First-principles data

formula, case, functional, hole mobility from full matrix elements [cm²/(V s)]
zinc blende boron nitride, carriers: holes, "full matrix elements in PBEsol, on HSE06's bands", 370